Simulation summary

r2SCAN + SOC predicts that n-type conduction in rhombohedral Tl<sub>3</sub>SbS<sub>3</sub> (No. 160) has a Seebeck coefficient at 600 K (doping 1e+18 per cm³) of -580 μV/K, a Seebeck coefficient at 600 K (doping 1e+19 per cm³) of -383 μV/K, a Seebeck coefficient at 600 K (doping 1e+20 per cm³) of -200 μV/K and a Seebeck coefficient at 600 K (doping 1e+21 per cm³) of -70 μV/K.

r2SCAN gives KCuHfSe2S (Cmcm) a mean phonon frequency (K) of 108 cm-1, a mean phonon frequency (Cu) of 126 cm-1, a mean phonon frequency (Hf) of 100 cm-1, a mean phonon frequency (Se) of 149 cm-1 and a mean phonon frequency (S) of 252 cm-1.

r2SCAN gives monoclinic Ti<sub>2</sub>Pd<sub>4</sub>Pt (No. 12) an interband ε2 (3 eV) of 33 and an interband ε2 (5 eV) of 6.9.

r2SCAN-L gives a neutral palladium interstitial in rhombohedral Pt<sub>4</sub>PdS<sub>8</sub> (No. 166) (26-atom supercell, referenced to the pure elements) (remark: doubtful: it includes the strain energy of another functional's geometry) a formation energy of 0.25 eV.

r2SCAN predicts that orthorhombic Pt<sub>6</sub>Zn<sub>5</sub>Si (No. 71) has a unscreened plasma energy of free electrons of 6.45 eV, a least unscreened plasma energy over polarisations of 5.35 eV, a lowest plasmon of 17.94 eV, a plasmonic quality −ε1/ε2 at 633 nm of 0.46, a sunlight absorbed by an opaque piece of 37 % and a daylight through a 10 nm film of 36 %.

r2SCAN + SOC gives BaAg2Hg2O4 (P4/nbm) a undoped conductivity over relaxation time (a, 900 K) of 0.0011 ×10¹⁸ per Ω m s and a undoped conductivity over relaxation time (c, 900 K) of 0.0013 ×10¹⁸ per Ω m s.

r2SCAN predicts that the (001) surface of monoclinic Au<sub>4</sub>In (No. 12) (outermost layer a half-occupied layer of In, subsurface Au) has an outer atoms move out from slab middle (In) of -0.20 Å.

r2SCAN+rVV10 predicts that tetragonal ZrSeF<sub>2</sub> (No. 129) has a volume of 15.8 Å³ per atom.

r2SCAN predicts that tetragonal NbIr<sub>8</sub> (No. 139) has a colour CIELAB (L*) of 85, a colour CIELAB (a*) of 2, a colour CIELAB (b*) of -3 and a colour CIELAB (C*) of 3.

r2SCAN gives La2CuSiN (P21/m) an electrons per atom (filled shells, La 5d) of 1.8, a band centre from the Fermi level (filled shells, La 5d) of -2.44 eV, an electrons per atom (filled shells, La 4f) of 0.2, a band centre from the Fermi level (filled shells, La 4f) of -2.03 eV, an electrons per atom (filled shells, Cu 3d) of 9.6 and a band centre from the Fermi level (filled shells, Cu 3d) of -3.49 eV.

r2SCAN+rVV10 predicts that tetragonal Zn<sub>2</sub>AlTe<sub>4</sub> (No. 111) has a volume of 29.7 Å³ per atom.

r2SCAN predicts that tetragonal CsPO<sub>2</sub>N<sub>2</sub>H<sub>4</sub> (No. 96) has a strongest Raman line of 3357 cm-1, a strongest Raman line percent of area of 31, a strongest Raman line efficiency of 100 ×10⁻⁹ per cm per sr, a total Raman efficiency of 330 ×10⁻⁹ per cm per sr and a mean electronic permittivity of 2.57.

r2SCAN gives orthorhombic YAl<sub>2</sub>N<sub>3</sub> (No. 36) (for T = 300 K) a frequency below which heat is carried (50%) of 74 cm-1 and a frequency below which heat is carried (90%) of 330 cm-1.

r2SCAN gives Al substituting for Mn in Ag4Mn3Te8 (R-3m) (1 in 6) a density of states within about 0.4 eV of the Fermi level of 0.445 states/eV per atom, a spin polarisation near the Fermi level of 45.55 %, a net spin moment of the cell of 18.23 μB and a largest spin moment on one atom of 4.167 μB.

r2SCAN gives tetragonal La<sub>2</sub>Rh<sub>4</sub>Si<sub>4</sub>ON (No. 123) a volume of 15.9 Å³ per atom.

PBEsol gives rhombohedral Hf<sub>2</sub>V<sub>3</sub>Co (No. 166) a density of states within about 0.2 eV of the Fermi level of 0.836 states/eV per atom.

r2SCAN predicts that substitutional gold on the copper site in monoclinic Pd<sub>6</sub>CuAs (No. 12) (substituted fraction x = 1/4) has a substitution energy of 0.94 eV.

r2SCAN predicts that rhombohedral AgMn<sub>3</sub>Cr<sub>8</sub>S<sub>16</sub> (No. 160) has a field gradient Vzz (Ag) of -0.29 ×10²¹ V/m² and a field gradient's asymmetry (Ag) of 0.00.

LDA gives substitutional rhodium on the selenium site in beta-GaSe (substituted fraction x = 1/16) (remark: doubtful: it includes the strain energy of another functional's geometry) a substitution energy of 2.66 eV.

r2SCAN gives Y3NiPd2In3 (P-62m) an absorption of a small sphere in water (400 to 700 nm) of 17 μm²/μm³ and an absorption of a small sphere in water (700 to 1350 nm) of 6.6 μm²/μm³.

PBEsol gives trigonal GaAl<sub>3</sub>B<sub>2</sub>As<sub>6</sub> (No. 156) a formation energy of -0.10 eV per atom.

PET-OMAD-S (machine-learned potential) predicts that orthorhombic BaSn<sub>6</sub> (No. 63) has a lowest optical phonon at the zone centre (negative if imaginary) of 15.43 cm⁻¹.

r2SCAN+U gives rhombohedral Li<sub>6</sub>NpO<sub>6</sub> (No. 166) an energy above hull of 0.0 meV/atom and a density of 4.24 g/cm³.

r2SCAN+rVV10 gives trigonal InGaSeS (No. 164) a bulk over shear modulus of 1.73, a longitudinal sound speed of 3.41 km/s, a transverse sound speed of 1.95 km/s, a mean sound speed of 2.17 km/s, a Debye temperature of 219 K and a minimum lattice thermal conductivity of 0.47 W/(m K).